DFT results

Compound  Space group  Case  Method  Result
GaSbSeTe2  C2/m  -  rVV10  E_form -0.22 eV/atom
Ti2Tb2O5S2  I4/mmm  at 600 kelvin  r²SCAN  cubic-to-harmonic force ratio in percent at classical thermal displacements 22; four-phonon percentage of the total scattering rate of heat-carrying phonons 10; percentage of lattice thermal conductivity from wave-like tunnelling 18
InLaO3  P6_3/mmc  point defect Ba_{La}, 1-in-6 replacement  r2SCAN+D3(BJ)-ATM  M_tot per cell 1 μ_B; maximum spin magnetic moment on a single atom 0.075 μ_B
MgCu2O4  I4_1/a  point defect O_{i}, chemical potentials set by the host's decomposition products  r2SCAN with HSE06 band edges  E_form (E_F at midgap) 2.13 eV